1. Ba₂PdO₃ (Immm, #71), n-type conduction: r²SCAN + spin-orbit coupling (remark: The undoped crystal's own electrons and holes change the coefficient by 10 μV/K or more up to 10¹⁸ per cm³ at 300 K, up to 10¹⁹ at 600 K and up to 10²⁰ at 900 K, and the second set's often at heavier doping and lower temperature too. Those values hang on the gap, and on giving electrons and holes the same relaxation time. r2SCAN usually makes a gap too narrow. HSE06 gives these bands a gap of 1.70 eV) Seebeck coefficient S at T = 600 K and doping concentration 1e+18 cm⁻³ -255 μV K⁻¹, Seebeck coefficient S at T = 600 K and doping concentration 1e+19 cm⁻³ -300 μV K⁻¹, Seebeck coefficient S at T = 600 K and doping concentration 1e+20 cm⁻³ -239 μV K⁻¹, Seebeck coefficient S at T = 600 K and doping concentration 1e+21 cm⁻³ -86 μV K⁻¹
2. Y₂MgPtO₆ (P2₁/c, #14), positive charge carriers (holes): HSE06 + spin-orbit coupling Seebeck coefficient S at T = 600 K and doping concentration 1e+18 cm⁻³ 705 μV K⁻¹, Seebeck coefficient S at T = 600 K and doping concentration 1e+19 cm⁻³ 507 μV K⁻¹, Seebeck coefficient S at T = 600 K and doping concentration 1e+20 cm⁻³ 312 μV K⁻¹, Seebeck coefficient S at T = 600 K and doping concentration 1e+21 cm⁻³ 140 μV K⁻¹
3. HgAl₂S₄ (I4̄, #82), n-type conduction: HSE06 + spin-orbit coupling Seebeck coefficient S at T = 600 K and doping concentration 1e+18 cm⁻³ -421 μV K⁻¹, Seebeck coefficient S at T = 600 K and doping concentration 1e+19 cm⁻³ -230 μV K⁻¹, Seebeck coefficient S at T = 600 K and doping concentration 1e+20 cm⁻³ -81 μV K⁻¹
4. Ba4Ta2WO12 (R3m), electrons: r²SCAN + spin-orbit coupling Seebeck coefficient S at T = 600 K and doping concentration 1e+18 cm⁻³ -655 μV K⁻¹, Seebeck coefficient S at T = 600 K and doping concentration 1e+19 cm⁻³ -457 μV K⁻¹, Seebeck coefficient S at T = 600 K and doping concentration 1e+20 cm⁻³ -264 μV K⁻¹, Seebeck coefficient S at T = 600 K and doping concentration 1e+21 cm⁻³ -118 μV K⁻¹
5. CaTe2F10 (C2/c), electrons: r²SCAN + spin-orbit coupling Seebeck coefficient S at T = 600 K and doping concentration 1e+18 cm⁻³ -721 μV K⁻¹, Seebeck coefficient S at T = 600 K and doping concentration 1e+19 cm⁻³ -523 μV K⁻¹, Seebeck coefficient S at T = 600 K and doping concentration 1e+20 cm⁻³ -325 μV K⁻¹, Seebeck coefficient S at T = 600 K and doping concentration 1e+21 cm⁻³ -136 μV K⁻¹
6. BaMg(SeO₄)₂ (R3̄, #148), positive charge carriers (holes): HSE06 + spin-orbit coupling (remark: The holes are so heavy that they may hop rather than move in bands, which the calculation assumes) Seebeck coefficient S at T = 600 K and doping concentration 1e+18 cm⁻³ 839 μV K⁻¹, Seebeck coefficient S at T = 600 K and doping concentration 1e+19 cm⁻³ 641 μV K⁻¹, Seebeck coefficient S at T = 600 K and doping concentration 1e+20 cm⁻³ 443 μV K⁻¹, Seebeck coefficient S at T = 600 K and doping concentration 1e+21 cm⁻³ 250 μV K⁻¹
7. CsMo₃S₃ (P6₃/m, #176), n-type conduction: r²SCAN + spin-orbit coupling (remark: The undoped crystal's own electrons and holes change the coefficient by 10 μV/K or more up to 10²⁰ per cm³ at 300 K, up to 10²⁰ at 600 K and up to 10²⁰ at 900 K, and the second set's often at heavier doping and lower temperature too. Those values hang on the gap, and on giving electrons and holes the same relaxation time. r2SCAN usually makes a gap too narrow. HSE06 gives these bands a gap of 0.02 eV) Seebeck coefficient S at T = 600 K and doping concentration 1e+18 cm⁻³ -2 μV K⁻¹, Seebeck coefficient S at T = 600 K and doping concentration 1e+19 cm⁻³ -3 μV K⁻¹, Seebeck coefficient S at T = 600 K and doping concentration 1e+20 cm⁻³ -5 μV K⁻¹, Seebeck coefficient S at T = 600 K and doping concentration 1e+21 cm⁻³ -25 μV K⁻¹
8. zincblende MgSe (F4̄3m, #216), n-type conduction: HSE06 + spin-orbit coupling Seebeck coefficient S at T = 600 K and doping concentration 1e+18 cm⁻³ -382 μV K⁻¹, Seebeck coefficient S at T = 600 K and doping concentration 1e+19 cm⁻³ -194 μV K⁻¹, Seebeck coefficient S at T = 600 K and doping concentration 1e+20 cm⁻³ -62 μV K⁻¹
9. Sr₂Sc₂(B₂O₅)(BO₃)₂ (P1̄, #2), positive charge carriers (holes): HSE06 + spin-orbit coupling Seebeck coefficient S at T = 600 K and doping concentration 1e+18 cm⁻³ 752 μV K⁻¹, Seebeck coefficient S at T = 600 K and doping concentration 1e+19 cm⁻³ 554 μV K⁻¹, Seebeck coefficient S at T = 600 K and doping concentration 1e+20 cm⁻³ 356 μV K⁻¹, Seebeck coefficient S at T = 600 K and doping concentration 1e+21 cm⁻³ 161 μV K⁻¹
10. InSbS₄ (P2/m, #10), n-type conduction: r²SCAN + spin-orbit coupling (remark: The undoped crystal's own electrons and holes change the coefficient by 10 μV/K or more up to 10¹⁸ per cm³ at 600 K and up to 10¹⁹ at 900 K, and the second set's often at heavier doping and lower temperature too. Those values hang on the gap, and on giving electrons and holes the same relaxation time. r2SCAN usually makes a gap too narrow. HSE06 gives these bands a gap of 1.13 eV) Seebeck coefficient S at T = 600 K and doping concentration 1e+18 cm⁻³ -476 μV K⁻¹, Seebeck coefficient S at T = 600 K and doping concentration 1e+19 cm⁻³ -370 μV K⁻¹, Seebeck coefficient S at T = 600 K and doping concentration 1e+20 cm⁻³ -182 μV K⁻¹, Seebeck coefficient S at T = 600 K and doping concentration 1e+21 cm⁻³ -65 μV K⁻¹
11. Rb3Au7 (Cmmm), holes: r²SCAN + spin-orbit coupling (remark: The undoped crystal's own electrons and holes change the coefficient by 10 μV/K or more up to 10²¹ per cm³ at 300 K, up to 10²¹ at 600 K and up to 10²¹ at 900 K, and the second set's often at heavier doping and lower temperature too. Those values, of which some even have their sign reversed, hang on the overlap, and on giving electrons and holes the same relaxation time. r2SCAN can close a real gap. HSE06 gives these bands no gap) Seebeck coefficient S at T = 600 K and doping concentration 1e+18 cm⁻³ -3 μV K⁻¹, Seebeck coefficient S at T = 600 K and doping concentration 1e+19 cm⁻³ -3 μV K⁻¹, Seebeck coefficient S at T = 600 K and doping concentration 1e+20 cm⁻³ -3 μV K⁻¹, Seebeck coefficient S at T = 600 K and doping concentration 1e+21 cm⁻³ -1 μV K⁻¹
12. InAlS₃ (Cmc2₁, #36), positive charge carriers (holes): r²SCAN + spin-orbit coupling Seebeck coefficient S at T = 600 K and doping concentration 1e+18 cm⁻³ 759 μV K⁻¹, Seebeck coefficient S at T = 600 K and doping concentration 1e+19 cm⁻³ 561 μV K⁻¹, Seebeck coefficient S at T = 600 K and doping concentration 1e+20 cm⁻³ 363 μV K⁻¹, Seebeck coefficient S at T = 600 K and doping concentration 1e+21 cm⁻³ 175 μV K⁻¹
13. K₂SbF₅ (Cmcm, #63), n-type conduction: r²SCAN + spin-orbit coupling Seebeck coefficient S at T = 600 K and doping concentration 1e+18 cm⁻³ -679 μV K⁻¹, Seebeck coefficient S at T = 600 K and doping concentration 1e+19 cm⁻³ -481 μV K⁻¹, Seebeck coefficient S at T = 600 K and doping concentration 1e+20 cm⁻³ -289 μV K⁻¹, Seebeck coefficient S at T = 600 K and doping concentration 1e+21 cm⁻³ -135 μV K⁻¹
14. K₂ZnTe₂ (Ibam, #72), positive charge carriers (holes): r²SCAN + spin-orbit coupling Seebeck coefficient S at T = 600 K and doping concentration 1e+18 cm⁻³ 669 μV K⁻¹, Seebeck coefficient S at T = 600 K and doping concentration 1e+19 cm⁻³ 471 μV K⁻¹, Seebeck coefficient S at T = 600 K and doping concentration 1e+20 cm⁻³ 278 μV K⁻¹, Seebeck coefficient S at T = 600 K and doping concentration 1e+21 cm⁻³ 105 μV K⁻¹
15. Zn₃Mo₂O₉ (P2₁/m, #11), n-type conduction: HSE06 + spin-orbit coupling (remark: The electrons are so heavy that they may hop rather than move in bands, which the calculation assumes) Seebeck coefficient S at T = 600 K and doping concentration 1e+18 cm⁻³ -757 μV K⁻¹, Seebeck coefficient S at T = 600 K and doping concentration 1e+19 cm⁻³ -558 μV K⁻¹, Seebeck coefficient S at T = 600 K and doping concentration 1e+20 cm⁻³ -360 μV K⁻¹, Seebeck coefficient S at T = 600 K and doping concentration 1e+21 cm⁻³ -166 μV K⁻¹
16. Cs₂Hg₃Sn₂S₈ (P1̄, #2), positive charge carriers (holes): r²SCAN + spin-orbit coupling Seebeck coefficient S at T = 600 K and doping concentration 1e+18 cm⁻³ 702 μV K⁻¹, Seebeck coefficient S at T = 600 K and doping concentration 1e+19 cm⁻³ 504 μV K⁻¹, Seebeck coefficient S at T = 600 K and doping concentration 1e+20 cm⁻³ 309 μV K⁻¹, Seebeck coefficient S at T = 600 K and doping concentration 1e+21 cm⁻³ 134 μV K⁻¹